First-principles data

Compound; Symmetry; Method; Mean atoms-in-molecules (AIM) charge on Pt [e]; Mean atoms-in-molecules (AIM) charge on O [e]; Mean atoms-in-molecules (AIM) charge on F [e]
PtOF2; Pca2_1, orthorhombic; r2SCAN+rVV10; 1.86; -0.84; -0.51